Calculations on a-(SnO<sub>2</sub>)<sub>0.76</sub>(MgO)<sub>0.24</sub> with r2SCAN+rVV10 (remark: a learned potential made the glass) yield a vibrational entropy at 300 K of 2.29 k_B per atom and a zero-point energy of 69.4 meV/atom.
Calculations on ZrRh<sub>5</sub>Al<sub>4</sub> (space group P4/mmm, No. 123) with r2SCAN meta-GGA yield an energy above hull of 23 meV/atom, a cohesive energy of 5.82 eV/atom, a states at Fermi level of 0.28 per eV per atom, an unenhanced Sommerfeld coefficient of 6.5 mJ/(mol K²) and a density of 8.43 g/cm³.
Calculations on ZrTaNbIr (space group F-43m, No. 216) with r2SCAN meta-GGA yield an energy above hull of 104 meV/atom, a cohesive energy of 7.25 eV/atom, a states at Fermi level of 0.78 per eV per atom, an unenhanced Sommerfeld coefficient of 7.36 mJ/(mol K²), a density of 13.26 g/cm³ and a formation energy with spin-orbit coupling of -0.458 eV/atom.
With r2SCAN meta-GGA, we obtain for AuAl2 with Ni on 1 of 7 Au sites a volume change on forming from the elements of 9.51 %, a heat of formation of -0.483 eV/atom and an energy above competing phases of 0.0088 eV/atom.
Calculations on Y4BBr6 (space group Pbam) with r2SCAN+rVV10 yield an energy above hull of 6 meV/atom, a cohesive energy of 4.71 eV/atom, a states at Fermi level of 0.29 per eV per atom, an unenhanced Sommerfeld coefficient of 7.4 mJ/(mol K²) and a density of 4.11 g/cm³.
With r2SCAN, harmonic, we obtain for CuSb (space group P6<sub>3</sub>/mmc, No. 194) a ratio of the lowest phonon gap's upper edge to its lower (1 if there is no gap) by r2SCAN of 1, a zero-point energy by r2SCAN of 21.3 meV per atom and a vibrational entropy at 298 K by r2SCAN of 84.2 J/(mol K).
With r2SCAN meta-GGA, we obtain for Cu<sub>6</sub>Sn<sub>5</sub> alloyed with Au at 6 of 12 Cu positions and Zn at 2 of 10 Sn positions a volume change on forming from the elements of -0.947 %, a heat of formation of -0.111 eV/atom and an energy above competing phases of 0.026 eV/atom.
With r2SCAN meta-GGA, we obtain for HfZr<sub>3</sub>Ge<sub>2</sub>C<sub>2</sub> (space group P3m1, No. 156) an energy above hull of 64 meV/atom, a cohesive energy of 6.70 eV/atom, a states at Fermi level of 0.38 per eV per atom, an unenhanced Sommerfeld coefficient of 7.12 mJ/(mol K²), a density of 7.88 g/cm³ and a formation energy with spin-orbit coupling of -0.899 eV/atom.
Calculations on Zn<sub>5</sub>Ga (space group Cmmm, No. 65) with r2SCAN meta-GGA yield an energy above hull of 52 meV/atom, a cohesive energy of 1.65 eV/atom, a states at Fermi level of 0.30 per eV per atom, an unenhanced Sommerfeld coefficient of 4.26 mJ/(mol K²) and a density of 7.40 g/cm³.
Calculations on SrCd3O4 (space group R-3m) with harmonic phonons in HSE06 (as a correction to r2SCAN's) yield a vibrational entropy at 298 K by HSE06 of 224.8 J/(mol K), a harmonic heat capacity at 298 K by HSE06 of 177.6 J/(mol K), a ratio of the lowest phonon gap's upper edge to its lower (1 if there is no gap) by HSE06 of 1, a highest phonon at Γ without the LO shift by HSE06 of 476 cm⁻¹, a most imaginary phonon (negative, or 0 if there is none) by HSE06 of 0 cm⁻¹ and a lowest optical phonon at Γ (negative if imaginary) by HSE06 of 69 cm⁻¹.
With r2SCAN meta-GGA, we obtain for BaAg<sub>6</sub>Zn<sub>2</sub> (space group P4/mmm, No. 123) an energy above hull of 60 meV/atom, a cohesive energy of 2.56 eV/atom, a states at Fermi level of 0.41 per eV per atom, an unenhanced Sommerfeld coefficient of 8.64 mJ/(mol K²) and a density of 8.16 g/cm³.
Calculations on CaRhSi<sub>2</sub> (space group Cmcm, No. 63) with r2SCAN meta-GGA yield an energy above hull of 38 meV/atom, a cohesive energy of 4.99 eV/atom, a states at Fermi level of 0.39 per eV per atom, an unenhanced Sommerfeld coefficient of 3.64 mJ/(mol K²) and a density of 4.55 g/cm³.
With PBEsol+DMFT, we obtain for TiMn<sub>2</sub>Ga (space group Fm-3m, No. 225) (in the WMn<sub>2</sub>Ga lattice) an electronic heat capacity coefficient γ of 62.88 mJ/(mol K²).
With r2SCAN+rVV10, we obtain for mercuric bromoiodide (HgIBr) (space group Cmc2<sub>1</sub>, No. 36) an isochoric heat capacity (50 K) of 51.6 J/(mol K), an isochoric heat capacity (100 K) of 65.1 J/(mol K), an isochoric heat capacity (200 K) of 71.7 J/(mol K), an isochoric heat capacity (298 K) of 73.5 J/(mol K), an isochoric heat capacity (600 K) of 74.4 J/(mol K) and an isochoric heat capacity (1000 K) of 74.7 J/(mol K).
Calculations on ScPtAl2 (space group Cmcm) with r2SCAN meta-GGA yield an energy above hull of 0.0 meV/atom, a cohesive energy of 5.27 eV/atom, a states at Fermi level of 0.37 per eV per atom, an unenhanced Sommerfeld coefficient of 3.48 mJ/(mol K²), a density of 7.06 g/cm³ and a formation energy with spin-orbit coupling of -1.043 eV/atom.
With r2SCAN meta-GGA, we obtain for BaRuIn<sub>4</sub> (space group Pmma, No. 51) an energy above hull of 81 meV/atom, a cohesive energy of 3.34 eV/atom, a states at Fermi level of 0.59 per eV per atom, an unenhanced Sommerfeld coefficient of 8.28 mJ/(mol K²) and a density of 7.47 g/cm³.